Calculated properties

At the a learned potential, harmonic, at constant volume, without any electrons' part, on a structure that the potential relaxed and DFT didn't level, CuMo$_{2}$O$_{7}$ in P-1, triclinic shows a constant-volume heat capacity C$_{V}$ at 298 K (MLIP, harmonic approximation) of 183 J/(mol K).
At the a learned potential, harmonic, at constant volume, without any electrons' part, on a structure that the potential relaxed and DFT didn't level, MgHfZr in I4mm, tetragonal shows a constant-volume heat capacity C$_{V}$ at 298 K (MLIP, harmonic approximation) of 71.4 J/(mol K).